Calculated properties

We ran r2SCAN+SOC on neutral Ga on the Y site (GaY) in GaScY (No. 129) (24-atom cell, from the pure elements) and found that its E_f is 1.25 eV.

When a neutral Mn vacancy in MnCo2Ga4 (P4/mmm) is calculated with DFT-r2SCAN, the vacancy-induced change in total magnetic moment is 2.01 μB.